Computed values

Formula, Space group, Theory, Free-carrier plasma frequency [eV], r.m.s. Fermi speed [×10⁵ m/s], Product of resistivity and mean free path [×10⁻¹⁶ Ω m²], Smallest principal plasma frequency [eV], "ωp,max [eV]", Product of bulk resistivity and mean free path (ρ0λ) along the optimal axis [×10⁻¹⁶ Ω m²]
Sr₂Ag₃In₄Sn, P-4m2, DFT (r2SCAN), 4.74, 7.60, 17.5, 3.72, 5.17, 14.8